compound  symmetry  case  theory  longest Se bond length in the first coordination shell [Å]  relative change in the (001) interplanar spacing [%]
lanthanum gold selenide LaAuSe2  C2/m, #12  biaxially strained by -3% in the (001) plane  DFT-r2SCAN  2.419  2.912